Computed values

With r2SCAN, we obtain for AgTaO3 (C2/m) a magnetic moment of 0.00 μB per formula unit.

Calculations on InSbSeZn (R3m) with r²SCAN+rVV10 yield a total magnetic moment of 0.00 μB/formula unit.

With r2SCAN, we obtain for Cu6NiZn8 (Pm-3m) a total magnetic moment of 0.00 μB per formula unit.

Calculations on Ca3O2 (P4/nmm) with r2SCAN yield a total spin moment per formula unit of 0.00 μB.

With HSE06+D3, we obtain for Sb2Se5Zr (C2/m) a total spin moment of 0.00 μB per formula unit.

Calculations on BaTiTe3 (Pnma) with r²SCAN+rVV10 yield a net magnetic moment of 0.00 μB per formula unit.

Calculations on BeKN (I4/mmm) with r2SCAN yield a magnetic moment per formula unit of 0.00 μB.

With LDA, we obtain for As2MnRhSr (F222) a net magnetic moment of 0.00 μB per formula unit.

With r²SCANh, we obtain for Al7Ga16In8O48Sb (C2) a total spin moment per formula unit of 0.00 μB.

Calculations on NiFe (P4/nmm) with LDA yield a total spin moment of 3.05 μB/formula unit.

With r²SCAN+rVV10, we obtain for Hg3In2Ga4S12 (I-4) a magnetic moment of 0.00 μB per formula unit.

With r2SCAN, we obtain for Al2AsAu5Sr (Pmm2) a magnetic moment of 0.00 μB per formula unit.

Calculations on C6H10BaNiO11 (Cc) with r²SCAN+U+rVV10 yield a net magnetic moment of 2.00 μB per formula unit.

Calculations on BrPS2Zn4 (I-4) with HSE06 yield a total magnetic moment per formula unit of 0.00 μB.

With r2SCAN, we obtain for MgMn2H4 (Fd-3m) a total spin moment per formula unit of 5.5 μB.

Calculations on GePbS2 (R-3m) with r2SCAN yield a net magnetic moment of 0.00 μB/formula unit.

With r²SCAN+U, we obtain for Rb2Zn2Mo3O12 (P21/c) a total spin moment of 0.00 μB per formula unit.

Calculations on CoNi2Pt2 (I4mm) with r2SCAN (remark: another spin order may be lower) yield a net magnetic moment of 4.40 μB/formula unit.

Calculations on Fe5Pt (P-1) with HSE06 (remark: another spin order may be lower) yield a net moment m per formula unit of 15.36 μB.

Calculations on Gd3LaS6 (P3m1) with HSEsol (remark: another spin order may be lower) yield a magnetic moment of 21.0 μB/formula unit.

With r2SCAN, we obtain for Co2Ga4O9 (C2/m) a magnetic moment of 0.00 μB per formula unit.

Calculations on Ir3Mn (Pmmm) with r2SCAN yield a total spin moment of 0.00 μB/formula unit.

With r2SCAN, we obtain for AuGdSi (P-6m2) a total spin moment per formula unit of 7.34 μB.

Calculations on Bi3In5Se12 (Ia-3d) with r²SCAN+rVV10 yield a magnetic moment per formula unit of 0.00 μB.

Calculations on AuRhTh (P4/nmm) with PBE yield a total magnetic moment per formula unit of 0.00 μB.

With r²SCAN+rVV10, we obtain for BaCdO2 (R-3m) a magnetic moment of 0.00 μB/formula unit.

With r2SCAN, we obtain for Ba3Ga5Si (P-6m2) a total magnetization of 0.00 μB per formula unit.

Calculations on BaGeHIr (P3m1) with r2SCAN yield a total spin moment per formula unit of 0.00 μB.

Calculations on As2SiTe4 (R-3m) with HSE06+D3 yield a net moment of 0.00 μB/formula unit.

With r²SCAN+rVV10, we obtain for O4Pb2Pt (Pbam) a net magnetic moment of 0.00 μB/formula unit.

With PBEsol, we obtain for Ru2Sn2Sr (I4/mmm) a magnetic moment of 0.00 μB/formula unit.

With r2SCAN, we obtain for TaIBr4 (P-1) a total spin moment per formula unit of 0.00 μB.